Task: estimate the DFT (r2SCAN) result for Na2NpPuN4 in #10.
Answer: mean electron effective mass 0.83 electron masses

Task: estimate the DFT (LDA) result for Li3MoS3F3 in #146.
Answer: mean electron effective mass 0.85 electron masses

Task: estimate the rSCAN result for La2GeTiO6 in #148.
Answer: mean electron effective mass 0.75 electron masses

Q: What does r²SCAN+rVV10 give for GeB2ZrS3O3 in P1?
A: The mean electron effective mass is 1.72 electron masses.

Q: What does DFT-PBEsol give for Cs2YSbTe4 in P2/m (remark: doubtful)?
A: The mean electron effective mass is 0.25 electron masses.

Task: estimate the DFT (LDA) result for ZnAlBS4 in #82.
Answer: mean electron effective mass 0.77 electron masses

Q: What does r²SCAN+U give for Rb3MoF6 in #14?
A: The mean electron effective mass is 0.53 electron masses.

Q: What does DFT (r2SCAN) give for Cs3HgH5 in #140?
A: The mean electron effective mass is 0.89 electron masses.

Q: What does DFT-PBEsol give for GeSi3O8 in P2/m?
A: The mean electron effective mass is 0.46 electron masses.

Q: What does r²SCAN+rVV10 give for C28H38Cl2Cu2N2P2PtS2 in #2?
A: The mean electron effective mass is 2.90 electron masses.

Q: What does mTASK give for Sr6SiO8 in #225?
A: The mean electron effective mass is 0.53 electron masses.

Task: estimate the DFT-PBEsol result for strontium metatantalate in #162 ((10-10) biaxial strain, ε = +1.2%) (remark: doubtful).
Answer: mean electron effective mass 1.41 electron masses

Task: estimate the r²SCAN+D3(BJ) result for CsAgSiC in #40 (remark: doubtful: it relaxed to a cell whose proportions differ from the given one's by over 8%).
Answer: mean electron effective mass 0.41 electron masses

Task: estimate the hybrid DFT (HSE06) result for Zn6HgSe3Te4 in R3m.
Answer: mean electron effective mass 0.11 electron masses

Task: estimate the DFT (r2SCAN) result for InV3O9 in C2/c.
Answer: mean electron effective mass 4.20 electron masses

Q: What does DFT-PBEsol give for ordered Ba0.75Sr0.25Po in #221?
A: The mean electron effective mass is 0.33 electron masses.

Task: estimate the r²SCAN+U result for Tl2NiVF6 in Fm-3m.
Answer: mean electron effective mass 0.96 electron masses

Task: estimate the GLLB-SC result for BiSbTe2I2 in #6.
Answer: mean electron effective mass 0.35 electron masses

Q: What does r²SCAN+U give for Ra2BiFeO6 in Fm-3m?
A: The mean electron effective mass is 0.21 electron masses.

Task: estimate the r²SCAN+rVV10 result for GaPSe4 in #14.
Answer: mean electron effective mass 1.00 electron masses

Task: estimate the DFT-PBEsol result for post-perovskite CaPtO3 (sheared by +2.25% between the [100] and [010] axes).
Answer: mean electron effective mass 1.03 electron masses

Task: estimate the r²SCAN+rVV10 result for BaC2S2O6F6 in C2/c.
Answer: mean electron effective mass 2.70 electron masses

Q: What does MN15-L give for fcc Ar in Fm-3m?
A: The mean electron effective mass is 0.75 electron masses.
As measured, it has an electron mass of 0.45 m_e (solid, from Wannier series of CH3I impurity, impurity exciton spectra).

Q: What does r²SCAN+rVV10 give for AgHgBr3 in #36?
A: The mean electron effective mass is 0.38 electron masses.

Q: What does EV93 give for GaBP2 in P-4m2?
A: The mean electron effective mass is 0.27 electron masses.

Q: What does rVV10 give for a sheet of Ga3TeSeS in Cm (2 layers)?
A: The mean electron effective mass is 0.15 electron masses.

Q: What does DFT (r2SCAN) give for SrCuH2F8 in P-1?
A: The mean electron effective mass is 27.00 electron masses.

Task: estimate the r²SCAN+rVV10 result for BaO in P63/m.
Answer: mean electron effective mass 0.60 electron masses
As measured, BaO (phase not stated) has an electron mass of 0.59 m_e (600 K, Hall mobility).

Task: estimate the DFT (r2SCAN) result for PbAlF5 in I4/m.
Answer: mean electron effective mass 0.92 electron masses

Task: estimate the r²SCAN+rVV10 result for C17H16ClNO in #4.
Answer: mean electron effective mass 5.10 electron masses

Q: What does DFT (r2SCAN) give for K2PrZr(PO4)3 in #198?
A: The mean electron effective mass is 9.10 electron masses.

Task: estimate the r²SCAN+U result for FePa2GeO8 in Cmmm.
Answer: mean electron effective mass 6.70 electron masses